Computed values

LaGaOS₂ in Pbcm, conduction electrons by HSE06+SOC -> (S²σ/τ)_max at T = 600 K subject to abs(S) ≥ 100 μV/K 10 ×10¹⁰ W/(m K² s)
Sr₃BiAs in Pmmn, holes by HSE06+SOC -> (S²σ/τ)_max at T = 600 K subject to abs(S) ≥ 100 μV/K 8.5 ×10¹⁰ W/(m K² s)
half-Heusler ZrNiGe in F4̄3m, conduction electrons by r²SCAN+SOC (remark: The undoped crystal's own electrons and holes change the coefficient by 10 μV/K or more up to 10¹⁸ per cm³ at 600 K and up to 10¹⁹ at 900 K, and the second set's often at heavier doping and lower temperature too. Those values hang on the gap, and on giving electrons and holes the same relaxation time. HSE06 gives these bands a gap of 0.82 eV) -> (PF/τ)_max (300 K) 18 ×10¹⁰ W/(m K² s), (PF/τ)_max (600 K) 47 ×10¹⁰ W/(m K² s), (PF/τ)_max (900 K) 81 ×10¹⁰ W/(m K² s)
Na₅CuO₂S in P4/mmm, holes by HSE06+SOC -> (PF/τ)_max (300 K) 13 ×10¹⁰ W/(m K² s), (PF/τ)_max (600 K) 22 ×10¹⁰ W/(m K² s), (PF/τ)_max (900 K) 25 ×10¹⁰ W/(m K² s)
α-SnS in Pnma, holes by r²SCAN+SOC (remark: The undoped crystal's own electrons and holes change the coefficient by 10 μV/K or more up to 10¹⁸ per cm³ at 600 K and up to 10¹⁹ at 900 K, and the second set's often at heavier doping and lower temperature too. Those values hang on the gap, and on giving electrons and holes the same relaxation time. r2SCAN usually makes a gap too narrow. HSE06 gives these bands a gap of 0.66 eV) -> (S²σ/τ)_max at T = 300 K subject to abs(S) ≥ 100 μV/K 5.5 ×10¹⁰ W/(m K² s)
2H-WS2 in P63/mmc, electrons by r²SCAN+SOC (remark: The undoped crystal's own electrons and holes change the coefficient by 10 μV/K or more up to 10¹⁸ per cm³ at 900 K, and the second set's often at heavier doping and lower temperature too. Those values hang on the gap, and on giving electrons and holes the same relaxation time. r2SCAN usually makes a gap too narrow. HSE06 gives these bands a gap of 1.60 eV) -> (PF/τ)_max (300 K) 34 ×10¹⁰ W/(m K² s), (PF/τ)_max (600 K) 78 ×10¹⁰ W/(m K² s), (PF/τ)_max (900 K) 110 ×10¹⁰ W/(m K² s)
Ba2Ca2Bi2Se in I4/mmm, electrons by r²SCAN+SOC (remark: The undoped crystal's own electrons and holes change the coefficient by 10 μV/K or more up to 10¹⁸ per cm³ at 600 K and up to 10¹⁹ at 900 K, and the second set's often at heavier doping and lower temperature too. Those values hang on the gap, and on giving electrons and holes the same relaxation time. r2SCAN usually makes a gap too narrow. HSE06 gives these bands a gap of 0.45 eV) -> (S²σ/τ)_max at T = 900 K subject to abs(S) ≥ 100 μV/K 13 ×10¹⁰ W/(m K² s)
Sr2In2O5 in C2/m, holes by r²SCAN+SOC -> (PF/τ)_max (300 K) 18 ×10¹⁰ W/(m K² s), (PF/τ)_max (600 K) 33 ×10¹⁰ W/(m K² s), (PF/τ)_max (900 K) 38 ×10¹⁰ W/(m K² s)
ordered InAs₀.₅P₀.₅ in I4̄2d, holes by HSE06+SOC -> (S²σ/τ)_max at T = 300 K subject to abs(S) ≥ 100 μV/K 7.0 ×10¹⁰ W/(m K² s), (S²σ/τ)_max at T = 600 K subject to abs(S) ≥ 100 μV/K 33 ×10¹⁰ W/(m K² s)
Sr₃SbBO₃ in P6₃/mmc, conduction electrons by r²SCAN+SOC -> (PF/τ)_max (300 K) 14 ×10¹⁰ W/(m K² s), (PF/τ)_max (600 K) 38 ×10¹⁰ W/(m K² s), (PF/τ)_max (900 K) 54 ×10¹⁰ W/(m K² s)
9R perovskite BaSiO₃, conduction electrons by HSE06+SOC -> (PF/τ)_max (300 K) 2.8 ×10¹⁰ W/(m K² s), (PF/τ)_max (600 K) 8.1 ×10¹⁰ W/(m K² s), (PF/τ)_max (900 K) 15 ×10¹⁰ W/(m K² s)
CaAu2F12 in C2, holes by r²SCAN+SOC (remark: The holes are so heavy that they may hop rather than move in bands, which the calculation assumes) -> (PF/τ)_max (300 K) 4.9 ×10¹⁰ W/(m K² s), (PF/τ)_max (600 K) 3.8 ×10¹⁰ W/(m K² s), (PF/τ)_max (900 K) 3.0 ×10¹⁰ W/(m K² s)
Ba2GaSbO in P21/m, holes by HSE06+SOC -> (PF/τ)_max (300 K) 8.8 ×10¹⁰ W/(m K² s), (PF/τ)_max (600 K) 18 ×10¹⁰ W/(m K² s), (PF/τ)_max (900 K) 25 ×10¹⁰ W/(m K² s)
BaAl₂Si₂ in Pnma, conduction electrons by r²SCAN+SOC (remark: The undoped crystal's own electrons and holes change the coefficient by 10 μV/K or more up to 10²⁰ per cm³ at 300 K, up to 10²⁰ at 600 K and up to 10²⁰ at 900 K, and the second set's often at heavier doping and lower temperature too. Those values, of which some even have their sign reversed, hang on the overlap, and on giving electrons and holes the same relaxation time. r2SCAN can close a real gap. HSE06 gives these bands no gap) -> (PF/τ)_max (300 K) 3.6 ×10¹⁰ W/(m K² s), (PF/τ)_max (600 K) 9.8 ×10¹⁰ W/(m K² s), (PF/τ)_max (900 K) 16 ×10¹⁰ W/(m K² s)
luzonite-type In₀.₇₅Ga₀.₂₅As in P4̄3m, holes by r²SCAN+SOC (remark: The undoped crystal's own electrons and holes change the coefficient by 10 μV/K or more up to 10¹⁸ per cm³ at 300 K, up to 10¹⁹ at 600 K and up to 10¹⁹ at 900 K, and the second set's often at heavier doping and lower temperature too. Those values, of which some even have their sign reversed, hang on the gap, and on giving electrons and holes the same relaxation time. r2SCAN usually makes a gap too narrow. HSE06 gives these bands a gap of 0.48 eV) -> (S²σ/τ)_max at T = 300 K subject to abs(S) ≥ 100 μV/K 6.2 ×10¹⁰ W/(m K² s), (S²σ/τ)_max at T = 600 K subject to abs(S) ≥ 100 μV/K 28 ×10¹⁰ W/(m K² s)
LiY(CN₂)₂ in Pbcn, conduction electrons by HSE06+SOC -> (PF/τ)_max (300 K) 20 ×10¹⁰ W/(m K² s), (PF/τ)_max (600 K) 41 ×10¹⁰ W/(m K² s), (PF/τ)_max (900 K) 50 ×10¹⁰ W/(m K² s)